Computed values

formula, space group, method, result
La3MoAs5, Pbam, r²SCAN+rVV10, unit cell volume (Z = 8) 1778 Å³
Ta3Mo3N4, P4mm, DFT-r2SCAN, unit cell volume 115.7 Å³; number of atoms in the cell 10; volume per atom 11.57 Å³
InAlPAs, Pmm2, DFT-PBE, unit cell volume 302.8 Å³; number of formula units Z 3; volume per atom 25.24 Å³
CdHg3S2TeSe, Imm2, Stillinger-Weber (force field), unit cell volume 888.4 Å³; number of formula units Z 4